{"compound": "amorphous HfLuTiOx (Hf:Lu:Ti = 74:18:8)", "method": "r²SCAN", "remark": "a learned potential made the glass", "ε_s": 22.016}
{"compound": "amorphous Al-Si-B-O-N (cation ratio Al:Si:B = 49:33:18, N/(N+O) = 0.39)", "method": "r²SCAN", "remark": "a learned potential made the glass", "ε_s": 7.395}
{"compound": "amorphous Ge–As–Se (37 at.% Ge, 23 at.% As and 40 at.% Se)", "method": "r²SCAN", "remark": "a learned potential made the glass", "ε_s": 15.429}
{"compound": "amorphous Ge30Te54Se16", "method": "r²SCAN", "remark": "a learned potential made the glass", "ε_s": 19.130}